Computed values

We ran r2SCAN+rVV10 on amorphous As34Ag21Se23S22 (remark: a learned potential made the glass; this method failed its lab check; its conductivities tend to be low) and found that its Allen-Feldman thermal conductivity at 300 K is 0.198 W/(m K) and its thermal diffusivity at 300 K is 0.119 mm²/s.
When SiAsTeS glass (atomic ratio Si:As:Te:S = 15:5:50:30) is calculated with r2SCAN+rVV10 (remark: a learned potential made the glass; the alloy has partly unmixed; this method failed its lab check; its conductivities tend to be low), the Allen-Feldman thermal conductivity at 300 K is 0.134 W/(m K) and the thermal diffusivity at 300 K is 0.117 mm²/s.
When Si–Ca–O–N glass (28.9 at.% Si, 14.9 at.% Ca, 23 at.% O and 33.1 at.% N) is calculated with r2SCAN+rVV10 (remark: a learned potential made the glass; this method failed its lab check; its conductivities tend to be low), the Allen-Feldman thermal conductivity at 300 K is 0.960 W/(m K) and the thermal diffusivity at 300 K is 0.469 mm²/s.
When Ti–Si–La–O glass (21.5 at.% Ti, 8.2 at.% Si, 4.4 at.% La and 65.9 at.% O) is calculated with r2SCAN+rVV10 (remark: a learned potential made the glass; this method failed its lab check; its conductivities tend to be low), the Allen-Feldman thermal conductivity at 300 K is 0.916 W/(m K) and the thermal diffusivity at 300 K is 0.392 mm²/s.